Simulation summary

formula	symmetry	method	r2SCAN isobaric heat capacity at room temperature [J/(mol K)]	observed
Ni3CuGe6	I4/mmm, tetragonal	r²SCAN, quasi-harmonic to first order, at constant pressure, with the electrons' part, if any	248	-
MgRu2P	Cmcm	r²SCAN, quasi-harmonic to first order, at constant pressure, with the electrons' part, if any	89.6	-
ZrSn2O6	P4_2/mnm, tetragonal	r²SCAN, quasi-harmonic to first order, at constant pressure, with the electrons' part, if any	170.1	-
La2Ga2Pb3	C2/m, monoclinic	r²SCAN, quasi-harmonic to first order, at constant pressure, with the electrons' part, if any	177.8	-
Sc3AlSi2	Immm, orthorhombic	r²SCAN, quasi-harmonic to first order, at constant pressure, with the electrons' part, if any	138.6	-
Li3Ag2F4	R-3m	r²SCAN, quasi-harmonic to first order, at constant pressure, with the electrons' part, if any	208.8	-
Y2Zn15Ga2	R-3m, rhombohedral	r²SCAN, quasi-harmonic to first order, at constant pressure, with the electrons' part, if any	473	-
Nb2Ni	Fmmm, orthorhombic	r²SCAN, quasi-harmonic to first order, at constant pressure, with the electrons' part, if any	73.2	-
C15b HfNi5	-	r²SCAN, quasi-harmonic to first order, at constant pressure, with the electrons' part, if any	144.6	-
MnNi4	Cmmm	r²SCAN, quasi-harmonic to first order, at constant pressure, with the electrons' part, if any	118.5	-
ZnScGaO4	P4_122, tetragonal	r²SCAN, quasi-harmonic to first order, at constant pressure, with the electrons' part, if any	135.8	-
Sr4Os6O19	I23, cubic	r²SCAN, quasi-harmonic to first order, at constant pressure, with the electrons' part, if any	557	-
Sc4Se3S	Cmmm, orthorhombic	r²SCAN, quasi-harmonic to first order, at constant pressure, with the electrons' part, if any	192.0	-
Ruddlesden-Popper Ba2ZrO4	I4/mmm	r²SCAN, quasi-harmonic to first order, at constant pressure, with the electrons' part, if any	152.6	-
niobium dioxide (NbO2)	P2_1/c, monoclinic	r²SCAN, quasi-harmonic to first order, at constant pressure, with the electrons' part, if any	57.3	NbO2 (I41/a): heat capacity 57.5 J/(mol K) (298 K)
ScAlTeO6	P312	r²SCAN, quasi-harmonic to first order, at constant pressure, with the electrons' part, if any	157.5	-
SiB6CP6	R3m, rhombohedral	r²SCAN+rVV10, quasi-harmonic to first order, at constant pressure, with the electrons' part, if any	203	-
SrCu4Zn2	P2_1/c, monoclinic	r²SCAN, quasi-harmonic to first order, at constant pressure, with the electrons' part, if any	175.0	-
YCu2Ge2	I4/mmm, tetragonal	r²SCAN, quasi-harmonic to first order, at constant pressure, with the electrons' part, if any	122.0	-
La2Al2Si3	C2/m, monoclinic	r²SCAN, quasi-harmonic to first order, at constant pressure, with the electrons' part, if any	163.1	-
Li4ZnGa2	R-3m, rhombohedral	r²SCAN, quasi-harmonic to first order, at constant pressure, with the electrons' part, if any	162.4	-
chalcopyrite magnesium silicon arsenide (MgSiAs2)	I-42d, tetragonal	r²SCAN, quasi-harmonic to first order, at constant pressure, with the electrons' part, if any	88.8	-
BaCa2O3	P-3m1, trigonal	r²SCAN, quasi-harmonic to first order, at constant pressure, with the electrons' part, if any	135.6	-
beryllium aluminate (BeAl2O4)	R-3, rhombohedral	r²SCAN, quasi-harmonic to first order, at constant pressure, with the electrons' part, if any	105.7	BeAl2O4 (Pnma): heat capacity 25.4 cal/(mol K) (273 to 373 K, mean over range)